Computed values

Formula, Symmetry, System, Functional, Remark, Result, expt.
IrPd3As8, R-3, -, HISS, -, DOS within ~0.4 eV of E_F 0.251 states/eV per atom, -
Al3B2As5, Imm2, "+3% biaxial strain in the (100) plane, other dimensions held", PBEsol, without LO-TO splitting, highest phonon wavenumber at q = 0 (without LO–TO splitting) 559 1/cm, -
BaNd2Ti3O10, Cmcm, -, r²SCAN, -, K_0 144 GPa, -
TeO2, C2, -, r²SCAN, -, G-modulus 15.2 GPa; tensile modulus 38.8 GPa; transverse contraction ratio 0.28; density 5.55 g/cm³; K 25.2 GPa; universal anisotropy index (5G_V/G_R + K_V/K_R − 6) 5.2, "TeO2 (P41212): Young's modulus 45 GPa, Poisson's ratio 0.33, density 5.9 g/cm³, bulk modulus 46 GPa; TeO2 (paratellurite, P41212): shear modulus 20.4 GPa (298 K, isotropic average)"
RhAl3, P63/mmc, -, SevenNet-l3i5 (machine-learned potential), -, min. optical phonon freq. at Γ (imag. as negative) 63.45 1/cm, -
PbGe5SiC, Pmm2, -, PBEsol, -, formation enthalpy 0.37 eV/atom, -
Ag2Sn, C2/m, "Si_Sn defect, 1 in 12", r²SCAN, -, unit-cell parameter a 9.729 Å; b 4.224 Å; unit-cell edge length c 5.982 Å; mean dopant-site bond length (CN = 12) 2.988 Å; relative change in mean atomic volume -1.209 %, -
AuV2O6, P-1, -, r2SCAN+U and HSE06, -, static k value 12.2, -
W2P, I4/mcm, -, PBEsol, -, formation enthalpy -0.13 eV/atom, -
anhydrous zinc sulfate, Cmcm, "(112) surface, outermost layer O, subsurface O and O", r²SCAN, -, surface formation energy 0.39 J m-2, -
SrCaPd4Ge2, P-6m2, -, r²SCAN, -, bare Drude plasma energy 5.72 eV; lowest unscreened intraband plasma energy over electric-field directions 2.55 eV; lowest plasmon frequency 12.06 eV; plasmonic FOM (−Re ε/Im ε) at 633 nm 0.81; solar absorptance of an opaque sample 37 %; luminous transmittance of a 10 nm thick film 52 %, -
IrAlF6, R-3, -, vdW-DF3-opt1, -, V/N 11.1 Å³ per atom, -
Mg5Bi, Cmmm, -, r²SCAN, -, reflectance at 450 nm 75 %; reflectance at 550 nm 73 %; reflectance at 633 nm 73 %; reflectance at 650 nm 73 %, -
Fe2PtPd, P4/mmm, +1.6% biaxial strain in the (001) plane, HLE17, -, DOS within ~0.2 eV of E_F 0.834 states/eV per atom; average electron speed at the Fermi level 3.681 10⁵ m/s; spin polarization near the Fermi level -75.77 %; largest local magnetic moment (spin contribution) 3.173 Bohr magnetons, -
C14H15BrN2O2, C2, -, r2SCAN+rVV10 shifted to the HSE06 gap, -, direct absorption onset at α = 1 μm⁻¹ 3.90 eV; theoretical absorption threshold measured from the band-gap energy 0.03 eV; direct absorption onset at α = 10 μm⁻¹ 3.94 eV; direct absorption coefficient at 589 nm 0.00 per μm; maximum theoretical PV efficiency for a 0.5-micrometer-thick absorber (direct absorption only) 0.1 %, -
Ag2SeO4(001) on Ba2BiSbO6(10-11), -, -, r2SCAN+rVV10 with HSE06 band edges, -, hole barrier from Ag2SeO4 into Ba2BiSbO6 -0.81 eV; electron barrier from Ba2BiSbO6 into Ag2SeO4 -1.48 eV, -
Cs3NaV2Br9, C2/m, -, r2SCAN+U+rVV10, -, V/N 31.0 Å³ per atom, -
Ag2TiCl6, R-3, -, PBEsol, -, formation enthalpy -1.10 eV/atom, -
MoSi2-type Hf2Cu, I4/mmm, -, B3LYP, -, formation enthalpy -0.16 eV/atom, -
Ti6PdN, P-1, -, r²SCAN, -, Ti 3d projected DOS at the Fermi level (states/eV per Ti atom) 0.95; Pd 4d projected DOS at the Fermi level (states/eV per Pd atom) 0.26; N 2p projected DOS at the Fermi level (states/eV per N atom) 0.039, -
triclinic magnesium pyroborate, -, "O_i defect, in the growth that favours it most", r2SCAN with HSE06 band edges, -, E_form at the VBM (q = +1) 2.26 eV; E_form at the VBM (q = 0) 3.11 eV; E_form at the VBM (q = -1) 4.86 eV; E_form at the VBM (q = -2) 7.96 eV, -
Hg4Te2SeS, I-42m, -, r2SCAN+rVV10, -, density of states at the Fermi energy 0.007 per eV per atom, -
YMgCuGa, F-43m, -, r²SCAN, -, formation enthalpy -0.38 eV/atom, -
TaTc, Pm-3m, (100) surface, r²SCAN, -, surface formation energy 3.39 J m-2, -
Sr2NiCuSb2, P-6m2, +1.2% biaxial strain in the (0001) plane, MACE-MPA-0 (machine-learned potential), -, min. optical phonon freq. at Γ (imag. as negative) 62.01 1/cm, -
CdGeAsP, Cc, "Ni_Ge defect, in the growth that favours it most", r2SCAN with HSE06 band edges, -, E_form at the VBM (q = 0) 2.35 eV; E_form at the VBM (q = -1) 2.44 eV; E_form at the VBM (q = -2) 3.23 eV; E_form at the VBM (q = -3) 4.68 eV, -
C18H17ClFNOS, P2_1, -, r2SCAN+rVV10, -, electron density-of-states effective mass 6.3 mₑ; effective conduction band density of states (300 K) 4e+20 cm^-3; spacing of the two lowest CBs 0.00 eV; m_h 14 mₑ; hole DOS mass m_dh 7.7 mₑ; effective DOS N_v (T = 300 K) 5.4e+20 cm^-3, -
BaAgB9O15, R3c, -, r²SCAN, -, ΔE_hull 0.0 meV atom⁻¹; cohesive energy per atom 6.53 eV/atom; density 3.04 g/cm³, -
Hf2Au3, P4/nmm, "(100) surface, 7.0 Å film", PBEsol, -, theoretical band gap 0.00 eV, -
Ag4CuAuTa2Te8, I-4m2, -, PET-OMat-S (machine-learned potential), without LO-TO splitting, highest phonon wavenumber at q = 0 (without LO–TO splitting) 200 1/cm, -
MgCdS2, Pmmn, "(010) surface, 13.2 Å film", PBEsol, -, surface formation energy 0.44 J m-2, -
Sr3Au3Al2, Cmcm, -, r²SCAN, -, G-modulus 17.8 GPa; tensile modulus 47.0 GPa; transverse contraction ratio 0.32; density 7.31 g/cm³; K 43.0 GPa; universal anisotropy index (5G_V/G_R + K_V/K_R − 6) 0.65, -